Simulation summary

* Ti4CN2 (Cmcm), (023)-oriented surface: DFT (r2SCAN) work function Φ 3.6 eV
* P63mc GaN(11-20) on F-43m ZnSe(110): r2SCAN+rVV10 with HSE06 band edges valence band discontinuity ΔEv (positive if higher in the film) -0.812 eV, conduction band discontinuity ΔEc (positive if higher in the film) 0.0455 eV
* Pd-Al compound Pd13Al5 (C2/m): DFT (r2SCAN) distance between the nearest palladium and aluminum atoms 2.50 Å
* cadmium zinc telluride Cd3ZnTe4 (P-43m): r2SCAN+rVV10 pressure coefficient of the highest-frequency mode 7.8 cm-1/GPa, γi of the highest-frequency mode 2.10, γ_min for phonon modes with ω ≥ 50 cm-1 1.3, bulk modulus 45 GPa
* BaNd2CuO5 (P4/mbm): r2SCAN+U barium 5p occupation number per atom 5.9, barium 5p band centre (filled states only, valence band top at zero) -11.61 eV, neodymium 5d occupation number per atom 1.3, neodymium 5d band centre (filled states only, valence band top at zero) -2.81 eV, copper 3d occupation number per atom 9.2, copper 3d band centre (filled states only, valence band top at zero) -4.08 eV
* amorphous Ga87Mg13 oxide: r2SCAN+rVV10 (remark: a learned potential made the glass) dens. 4.974 g/cc, tensile modulus 106.300 GPa, average cation CN 4.520, mean nearest-neighbour bond distance 1.903 Å, formation energy E_f -2.101 eV atom⁻¹
* strontium lutetium copper telluride SrLuCuTe3 (Cmcm): r2SCAN+rVV10 effective mass of electrons 0.48 m_0
* Sr-Pt-Ag compound Sr6PtAg (Amm2): DFT (r2SCAN) crystallographic density Dx 4.232 g/cc, mean nearest-neighbor separation 3.217 Å, lattice constant a 10.44 Å, b-axis length 4.348 Å, c-axis length 14.32 Å, mean first-shell distance ⟨R⟩ for the Sr site 3.274 Å